First-principles data

According to HSE06, ZrAu2Al [Fm-3m] has a mean Fermi velocity of 8.887 10⁵ m/s. At the optPBE-vdW level, AlZn₃ [Cmmm, orthorhombic] shows a mean Fermi velocity of 13.30 10⁵ m/s.